DFT results

- CrNi5 (Cmmm): optB88-vdW density of states within about 0.2 eV of the Fermi level 1.566 states/eV per atom, spin polarisation near the Fermi level 32.90 %, largest spin moment on one atom 1.722 μB
- Mg-Ti-Ta compound MgTi2Ta (Cmmm, #65), in the MgSc2Ta lattice: optB88-vdW density of states within about 0.2 eV of the Fermi level 1.058 states/eV per atom, mean Fermi velocity 2.115 10⁵ m/s
- tantalum copper arsenide (Ta2CuAs4) (P-4m2, #115): r2SCAN density of states within about 0.2 eV of the Fermi level 0.355 states/eV per atom
- Ti-W-In compound Ti2WIn (P4/mmm, #123), +3% [110] uniaxial strain: r2SCAN density of states within about 0.2 eV of the Fermi level 0.591 states/eV per atom, mean Fermi velocity 3.543 10⁵ m/s, energy relative to the unstrained cell 9.833 meV/atom, uniaxial stress, positive in tension 5.984 GPa
- L10 titanium aluminide, -1% [001] uniaxial strain: r2SCAN density of states within about 0.2 eV of the Fermi level 0.794 states/eV per atom, mean Fermi velocity 4.078 10⁵ m/s, energy relative to the unstrained cell 0.725 meV/atom, uniaxial stress, positive in tension -1.482 GPa
- hafnium antimonide (Hf3Sb) (Pm-3m, #221): PBEsol density of states within about 0.2 eV of the Fermi level 1.080 states/eV per atom, mean Fermi velocity 3.409 10⁵ m/s, Drude plasma energy (mean over directions) 4.601 eV, resistivity times mean free path, ρλ (mean over directions) 10.06 10⁻¹⁶ Ω m²
- zirconium tantalum nickel germanide (ZrTaNi2Ge4) (P4mm, #99): PBEsol density of states within about 0.2 eV of the Fermi level 0.753 states/eV per atom
- Nb-Rh-Al compound NbRh3Al2 (P4/mmm, #123): PBEsol density of states within about 0.2 eV of the Fermi level 0.344 states/eV per atom, shear modulus (Hill average) 118.4 GPa, Young's modulus (Hill average) 302.3 GPa, elastic constant C11 390.6 GPa, elastic constant C12 123.5 GPa, elastic constant C13 161.5 GPa
- HfSiC2 (Pmn2_1, #31): HSE06 density of states within about 0.2 eV of the Fermi level 0.104 states/eV per atom
- La-Pd-Cu-Ga compound La2Pd3CuGa4 (P-4m2, #115): PBEsol (remark: doubtful) density of states within about 0.2 eV of the Fermi level 0.627 states/eV per atom
- AgCuZn2 (Pmm2): HSE06 density of states within about 0.2 eV of the Fermi level 0.239 states/eV per atom, mean Fermi velocity 12.27 10⁵ m/s
- Mg-Ni-Au compound Mg2NiAu (Fm-3m, #225), in the Mg2NiCu lattice: HSE06 density of states within about 0.2 eV of the Fermi level 0.299 states/eV per atom, largest spin moment on one atom 0.000 μB
- barium gold germanide (BaAuGe2) (Cmcm, #63), (100)-oriented surface, thickness t = 11.8 Å: TM density of states within about 0.2 eV of the Fermi level 0.565 states/eV per atom
- Ta-Ir compound TaIr (Cmcm, #63): r2SCAN density of states within about 0.2 eV of the Fermi level 0.532 states/eV per atom, mean Fermi velocity 3.981 10⁵ m/s, Drude plasma energy (mean over directions) 4.072 eV, resistivity times mean free path, ρλ (mean over directions) 14.29 10⁻¹⁶ Ω m², energy relative to the P4/mmm structure -3.30 meV/atom
- Sc-Zr compound ScZr8 (I4/mmm, #139), (001)-oriented surface, thickness t = 4.4 Å: PBEsol (remark: doubtful) density of states within about 0.2 eV of the Fermi level 1.290 states/eV per atom
- barium chromium nickel arsenide (BaCrNiAs2) (I-4m2, #119), under 8 GPa pressure: r2SCAN (remark: doubtful) density of states within about 0.2 eV of the Fermi level 0.285 states/eV per atom, spin polarisation near the Fermi level 90.83 %, largest spin moment on one atom 2.646 μB